{"compound": "orthorhombic V12Pt3Ga", "space_group": "No. 47", "method": "r2SCAN meta-GGA", "states at the Fermi level per eV per atom of its element (V 3d)": 1.06, "states at the Fermi level per eV per atom of its element (Pt 5d)": 0.31, "states at the Fermi level per eV per atom of its element (Ga 4s)": 0.016, "states at the Fermi level per eV per atom of its element (Ga 4p)": 0.14}
{"compound": "orthorhombic Rb2AgBi", "space_group": "No. 63", "method": "r2SCAN+rVV10", "hole mass (along c) [m_e]": 1.9, "hole mass (along b) [m_e]": 2.3, "hole mass (along a) [m_e]": 4.9}
{"compound": "orthorhombic Ga2NSb", "space_group": "No. 26", "method": "optPBE-vdW", "density of states within about 0.2 eV of the Fermi level [states/eV per atom]": 0.232}
{"compound": "cubic LiCdIrH6", "space_group": "No. 216", "method": "BLYP+D3(BJ)+SOC", "formation energy [eV per atom]": -0.2}
{"compound": "monoclinic RaSrHfZrO6", "space_group": "No. 11", "method": "r2SCAN meta-GGA", "field gradient Vzz (Ra) [×10²¹ V/m²]": 4.99, "field gradient's asymmetry (Ra)": 0.39, "field gradient Vzz (Sr) [×10²¹ V/m²]": -2.49, "field gradient's asymmetry (Sr)": 0.03, "quadrupole coupling size (Sr) [MHz]": 18.4, "highest NQR line (Sr) [MHz]": 3.06}
{"compound": "monoclinic RbNa3S2", "space_group": "No. 12", "method": "r2SCAN+rVV10", "hole mass (along b) [m_e]": 1.8, "hole mass (at 21° from [101]) [m_e]": 3.3, "hole mass (at 6° from [10−1]) [m_e]": 24}
{"compound": "YPt3(100) (Pm-3m)/SrH2(011) (Pnma)", "method": "r2SCAN+rVV10", "remark": "this method failed a lab check: work of separation", "work of separation [J/m²]": 2.45}
{"compound": "triclinic RbAg2TeBr8", "space_group": "No. 2", "method": "r2SCAN+rVV10", "net magnetic moment [μB per atom]": 0.0}
{"compound": "monoclinic Li2CrBr4", "space_group": "No. 12", "system": "-0.8% biaxial strain parallel to (010)", "method": "DFT (PBEsol)", "net magnetic moment [μB per atom]": 0.0}
{"compound": "monoclinic Pt3Cu7", "space_group": "No. 12", "method": "r2SCAN meta-GGA", "nearest neighbours (Pt–Cu) [Å]": 2.55, "nearest neighbours (Cu–Cu) [Å]": 2.57}
{"compound": "monoclinic V2Mo3O14", "space_group": "No. 5", "method": "r2SCAN+rVV10", "density [g/cm³]": 3.83, "energy above competing phases [meV/atom]": 85, "cohesive energy [eV/atom]": 5.73}
{"compound": "orthorhombic ScZnGa4", "space_group": "No. 71", "method": "r2SCAN meta-GGA", "permittivity at 633 nm (ε1)": -11, "permittivity at 633 nm (ε2)": 32}
{"compound": "tetragonal Ba2Ag2CoO2Se2 (001) surface", "space_group": "No. 139", "system": "top layer a half-occupied layer of Ag, then Se", "method": "r2SCAN meta-GGA", "tensile surface stress averaged over directions [N/m]": 0.3}
{"compound": "Sr6ZrO8", "space_group": "Fm-3m", "system": "Pm on Sr's site, in the growth that favours it most", "method": "r2SCAN with HSE06 band edges", "remark": "further charges may be stable", "formation energy with Fermi level in mid gap [eV]": -1.41}
{"compound": "monoclinic Li4FeTeO6", "space_group": "No. 5", "method": "r2SCAN+U", "site moments (Fe) [μB]": 3.45}
{"compound": "rhombohedral iridium trifluoride (IrF3)", "space_group": "No. 167", "system": "sulfur substituting for fluorine (SF), growth conditions most conducive to defect formation", "method": "r2SCAN with HSE06 band edges", "formation energy with Fermi level at valence band top (charge +1) [eV]": 0.37, "formation energy with Fermi level at valence band top (charge 0) [eV]": 1.11, "formation energy with Fermi level at valence band top (charge -1) [eV]": 3.64}
{"compound": "glassy Se-As (9 at.% As, balance Se)", "method": "r2SCAN+rVV10", "remark": "a learned potential made the glass", "electronic dielectric constant": 7.50, "static dielectric constant": 8.95}
{"compound": "orthorhombic TlMnScS3", "space_group": "No. 63", "method": "r2SCAN shifted to the HSE06 gap", "refractive index at long wavelengths": 2.60, "electronic permittivity": 6.75, "refractive index at 589 nm": 2.84, "birefringence at long wavelengths": 0.113, "birefringence at 589 nm": 0.193, "onset of direct absorption at 1 per μm [eV]": 2.69}
{"compound": "monoclinic CaBiCuSe3", "space_group": "No. 11", "method": "r2SCAN+rVV10", "electron density of states mass [m_e]": 0.97, "effective density of conduction states at 300 K [per cm³]": 2.4e+19, "distance to the next conduction band [eV]": 0.20, "hole mass [m_e]": 1.2, "hole density of states mass [m_e]": 4.9, "effective density of valence states at 300 K [per cm³]": 2.7e+20}
{"compound": "monoclinic Rb4As2O7", "space_group": "No. 5", "method": "r2SCAN meta-GGA", "distance to the next valence band [eV]": 0.01}
{"compound": "orthorhombic TaNbBi2", "space_group": "No. 25", "system": "+2% biaxial strain parallel to (010)", "method": "HISS", "calculated band gap [eV]": 0.0}
{"compound": "orthorhombic Ca6Rh2Ag", "space_group": "No. 71", "method": "r2SCAN meta-GGA", "calculated band gap [eV]": 0.0}
{"compound": "C30H10Eu4O26", "space_group": "P-1", "method": "r2SCAN+rVV10", "magnetisation [T]": 0.37}
{"compound": "trigonal InGaSe2", "space_group": "No. 156", "system": "two-dimensional crystal, 1 monolayer", "method": "vdW-DF-cx", "cleavage energy [J/m²]": 0.3}